r2SCAN predicts that SrRu(PO4)2 (space group C2/m, monoclinic) has a mean atomic volume of 12.8 Å^3/atom.